{"compound": "SeTeY", "space_group": "P4/nmm, No. 129", "method": "a learned potential, which relaxed it where DFT didn't", "volume after relaxation with a machine-learning potential only [Å³/atom]": 25.48, "ML-potential formation energy at its own relaxed geometry [eV per atom]": -1.573, "MLIP E_hull (MLIP-relaxed structure) [meV atom⁻¹]": 131}
{"compound": "NaYSn", "space_group": "Pnma", "method": "a learned potential, which relaxed it where DFT didn't", "volume after relaxation with a machine-learning potential only [Å³/atom]": 28.13}